r2SCAN meta-GGA predicts that Ca<sub>2</sub>IrZn<sub>3</sub> (R-3m) has an imaginary dielectric function ε<sub>2</sub> (interband only) at 0.5 eV of 67, an imaginary dielectric function ε<sub>2</sub> (interband only) at 0.75 eV of 41, an imaginary dielectric function ε<sub>2</sub> (interband only) at 1 eV of 28, an imaginary dielectric function ε<sub>2</sub> (interband only) at 1.25 eV of 21, an imaginary dielectric function ε<sub>2</sub> (interband only) at 1.5 eV of 23 and an imaginary dielectric function ε<sub>2</sub> (interband only) at 2 eV of 15.

r2SCAN meta-GGA gives YHf<sub>2</sub>Zr<sub>3</sub>N<sub>6</sub> (C2/m) an imaginary dielectric function ε<sub>2</sub> (interband only) at 0.5 eV of 75, an imaginary dielectric function ε<sub>2</sub> (interband only) at 0.75 eV of 38, an imaginary dielectric function ε<sub>2</sub> (interband only) at 1 eV of 12, an imaginary dielectric function ε<sub>2</sub> (interband only) at 1.25 eV of 5.5, an imaginary dielectric function ε<sub>2</sub> (interband only) at 1.5 eV of 3.1 and an imaginary dielectric function ε<sub>2</sub> (interband only) at 2 eV of 1.3.

r2SCAN meta-GGA gives YPtCuSi2 (I-4m2) an imaginary dielectric function ε<sub>2</sub> (interband only) at 0.5 eV of 26, an imaginary dielectric function ε<sub>2</sub> (interband only) at 0.75 eV of 27, an imaginary dielectric function ε<sub>2</sub> (interband only) at 1 eV of 33, an imaginary dielectric function ε<sub>2</sub> (interband only) at 1.25 eV of 21, an imaginary dielectric function ε<sub>2</sub> (interband only) at 1.5 eV of 13 and an imaginary dielectric function ε<sub>2</sub> (interband only) at 2 eV of 13.

r2SCAN meta-GGA predicts that Zr<sub>3</sub>Ni<sub>2</sub>PdAl<sub>3</sub> (P-62m) has an imaginary dielectric function ε<sub>2</sub> (interband only) at 3 eV of 15 and an imaginary dielectric function ε<sub>2</sub> (interband only) at 5 eV of 10.